Simulation summary

* Fe2WCSn (P4/mmm): PBEsol+DMFT electronic heat capacity coefficient 110.95 mJ/(mol K²)